* B$_{6}$BrCs$_{3}$H$_{12}$Se$_{4}$ [P6$_{3}$mc], for T = 300 K: DFT (r2SCAN) isochoric heat capacity 1.32 MJ/(m³ K)